DFT results

At the MACE-MPA-0+D3(BJ) (machine-learned potential) level, SiH3Br [Cmc21] shows a unit-cell volume of 342.8 Å³, a number of formula units Z of 4 and a volume per atom of 17.14 Å³.

According to optB88-vdW, hcp Re [P63/mmc] has a unit-cell volume (2 atoms) of 29.98 Å³.

According to DFT-PBEsol, Mg2SeTe [I-42d] has a unit-cell volume of 472.6 Å³ and a number of formula units Z of 4.

According to DFT-r2SCAN, Bi6O8Te [R-3] has a unit-cell volume (hexagonal axes) of 969.8 Å³ and a number of formula units Z of 3.

At the SevenNet-0 (machine-learned potential) level, Ga3B2P5 [Imm2] shows a unit-cell volume of 332.3 Å³ and a number of formula units Z of 2.

At the DFT-r2SCAN level, Mn3Ru [Immm] shows a unit-cell volume (Z = 4) of 220.8 Å³.

At the r2SCAN+rVV10 level, CaSc2Te4 [P2/m] shows a unit-cell volume (Z = 1) of 218.0 Å³.

At the WC level, wurtzite SiGe [P63mc] shows a unit-cell volume of 84.94 Å³, a number of formula units Z of 2 and a volume per atom of 21.24 Å³.

At the DFT-PBE level, AlCu [Pm-3m] shows a unit-cell volume (2 atoms) of 26.70 Å³.

At the DFT-PBEsol level, CdZn2S2Se [Cmc21] shows a unit-cell volume (24 atoms) of 524.5 Å³ and a volume per atom of 21.85 Å³.

According to LAK, 3C-GeC has a unit-cell volume of 99.32 Å³ and a number of formula units Z of 4.

According to MACE-MPA-0 (machine-learned potential), Fe4CoGe2 [R-3m] has a unit-cell volume (hexagonal axes) of 253.9 Å³ and a number of formula units Z of 3.

At the r2SCAN+rVV10 level, Sr2Mn4SbP3 [P4mm] shows a unit-cell volume of 209.4 Å³ and a number of formula units Z of 1.

According to DFT-HSE06, SbScO3 [R3m] has a unit-cell volume (hexagonal axes) of 222.2 Å³ and a number of atoms in the cell of 15.

At the r2SCAN+rVV10 level, Rb2PtTe2 [Immm] shows a unit-cell volume of 343.3 Å³ and a number of formula units Z of 2.

According to DFT-r2SCAN, Ti3VNi4Sn4 [P-43m] has a unit-cell volume of 205.1 Å³, a number of formula units Z of 1 and a volume per atom of 17.09 Å³.